Compound  Symmetry  Method  DOS at the Fermi level [per eV per atom]
TiTa3Cr8  R3m  r²SCAN  0.64
Sr2MgGa4Sn3  P-4m2  r²SCAN  0.31